First-principles data

compound  space group  theory  result
BaMg2Ni9  R-3m, rhombohedral  r2SCAN  energy of formation 0.01 eV per atom
CaAg2Al2  I4/mmm, tetragonal  r2SCAN  states at the Fermi level 0.47 per eV per atom
BaZnOS  P3m1, trigonal  r2SCAN  energy above hull 92 meV/atom; cohesive energy 4.29 eV/atom; density 4.86 g/cm³
ordered Sn0.125Ge0.875  Pmm2, orthorhombic  GFN1-xTB (tight binding)  density of states within about 0.2 eV of the Fermi level 0.030 states/eV per atom